| formula | symmetry | system | expt. | method | result |
|---|---|---|---|---|---|
| BeS | P-3m1 | on the lattice of BeSe | - | HSE06+BSE | binding energy of the lowest direct exciton 0.849 eV; energy of the lowest bright exciton 4.936 eV; refractive index at 589 nm with excitons 2.227 |
| Sc2VPO8 | I-4m2 | at 1.5 GPa | - | HSE06+BSE | binding energy of the lowest direct exciton 0.868 eV; energy of the lowest bright exciton 3.970 eV; refractive index at 589 nm with excitons 2.134 |
| Sr2ScNbO6 | I4/m | - | - | HSE06+BSE | binding energy of the lowest direct exciton 0.610 eV; refractive index at 589 nm with excitons 2.259 |
| h-BN | P63/mmc | +4.5% shear strain between [1-100] and [0001] | unstrained BN (3-coordinated, P63/mmc): refractive index 1.952 (at 589 nm, mean over crystal directions); unstrained BN (hBN, P63/mmc): exciton binding energy 149 meV (single crystal, optical absorption and cathodoluminescence) | HSE06+BSE | binding energy of the lowest direct exciton 0.699 eV; energy of the lowest bright exciton 5.190 eV; refractive index at 589 nm with excitons 2.182 |
| HfTiO4 | I41md | +3.6% uniaxial strain along [001], other dimensions held | HfTiO4 (orthorhombic, Pbcn): refractive index 2.2 (film, at 550 nm, annealed, XPS Hf:Ti 0.38:0.62) | HSE06+BSE | binding energy of the lowest direct exciton 0.561 eV; energy of the lowest bright exciton 3.412 eV; refractive index at 589 nm with excitons 2.416 |
| Li2CuPS4 | I-42m | - | - | HSE06+BSE | binding energy of the lowest direct exciton 0.365 eV; energy of the lowest bright exciton 2.706 eV; onset of strong absorption (10 per μm) 2.615 eV; reflectance at 589 nm 20.50 %; refractive index at 589 nm 2.655 |
| MgSc2ZrO6 | R3 | - | - | G0W0+BSE | binding energy of the lowest direct exciton 0.951 eV; energy of the lowest bright exciton 6.210 eV; refractive index at 589 nm with excitons 2.036 |
| C2H3P | Cmc2_1 | at 4.5 GPa | - | HSE06+BSE | binding energy of the lowest direct exciton 0.948 eV; refractive index at 589 nm with excitons 2.330 |